First-principles data

With DFT (r2SCAN), we obtain for rhombohedral GeSe (R3m) a volume of the unit cell (hexagonal axes, Z = 3) of 142.5 Å³.
With DFT-PBEsol, we obtain for NbNi (P-6m2) a volume of the unit cell of 28.17 Å³ and a number of atoms in the cell of 2.
With DFT (r2SCAN), we obtain for Zr5TiN2 (Pmma) a unit cell volume of 278.4 Å³ and a number of atoms in the cell of 16.
Calculations on Ru2Rh (C2/c) with DFT-PBEsol yield a unit cell volume (12 atoms) of 160.4 Å³.
Calculations on Sr2IrPt3In4 (P-4m2) with vdW-DF-C09 yield a unit cell volume of 227.3 Å³, a number of formula units Z of 1 and a volume per atom of 22.73 Å³.
Calculations on Na11Te4F3 (I-4m2) with DFT (r2SCAN) yield a unit-cell volume of 796.0 Å³ and a number of formula units Z of 2.
Calculations on Zn2Sn2AsP3 (C2) with DFT (r2SCAN) yield a volume of the unit cell of 371.7 Å³ and a number of formula units Z of 2.
With DFT (r2SCAN), we obtain for GeSiCSn (C2) a conventional cell volume of 286.9 Å³, a number of atoms in the cell of 16 and a volume per atom of 17.93 Å³.
With DFT (r2SCAN), we obtain for CGe7 (Pmm2) a volume of the unit cell of 157.9 Å³ and a number of formula units Z of 1.
With PET-OMat-S (machine-learned potential), we obtain for CuCdSn2Sb4 (I-4) a cell volume of 530.9 Å³ and a number of atoms in the cell of 16.
With hybrid DFT (HSE06), we obtain for Pt2Ag3 (R-3m) a unit cell volume (hexagonal axes, 15 atoms) of 244.0 Å³.
With DFT (r2SCAN), we obtain for Ca3Hf2O7 (Cmcm) a unit cell volume (Z = 4) of 645.6 Å³.